First-principles data

| Crystal | Symmetry | Case | Method | Remark | Result |
|---|---|---|---|---|---|
| a-Zr₇₈Nb₂₂ | - | - | DFT (r2SCAN) | a learned potential made the glass | volumetric mass density 6.85 g/cm³ |
| monoclinic C₁₆H₁₈O₂ | C2/c | - | r2SCAN+rVV10 | - | zz component of the O electric-field-gradient tensor in its principal axis system 17.1 ×10²¹ V/m²; O-site field-gradient asymmetry parameter 0.75; size of the O NMR quadrupolar coupling CQ 10.6 MHz; frequency of the uppermost O NQR line 2.92 MHz |
| tetragonal Cr₄Ti₄C₃N | I4mm | - | DFT (PBEsol) | - | polycrystalline P-wave velocity 8.887 km s⁻¹; polycrystalline transverse sound velocity 5.147 km s⁻¹; θD from elastic constants 777.3 K |
| orthorhombic red copper oxide | Cmcm | conduction electrons | r2SCAN + spin-orbit coupling | The undoped crystal's own electrons and holes change the coefficient by 10 μV/K or more up to 10¹⁸ per cm³ at 600 K and up to 10¹⁹ at 900 K, and the second set's often at heavier doping and lower temperature too. Those values hang on the gap, and on giving electrons and holes the same relaxation time. r2SCAN usually makes a gap too narrow. HSE06 gives these bands a gap of 1.89 eV | thermoelectric power at 600 K and a carrier density of 1e+18 cm⁻³ -535 μV K⁻¹; thermoelectric power at 600 K and a carrier density of 1e+19 cm⁻³ -429 μV K⁻¹; thermoelectric power at 600 K and a carrier density of 1e+20 cm⁻³ -234 μV K⁻¹; thermoelectric power at 600 K and a carrier density of 1e+21 cm⁻³ -70 μV K⁻¹ |
| tetragonal Al₂Cu₄VSc | P4/mmm | - | DFT (r2SCAN) | - | net spin moment 0.00 μB/atom |
| rhombohedral PuU₃Rb₂O₁₂ | R3̄m | - | hybrid DFT (HSE06) | - | computed VBM–CBM gap 3.21 eV |
| monoclinic RhAuTe₄ | P2/m | - | r2SCAN+rVV10 | - | mean interband ε″ (800–2500 nm) 23 |
| ZnBeTe2 | Pmc21 | - | r2SCAN+rVV10 | - | B0 56 GPa |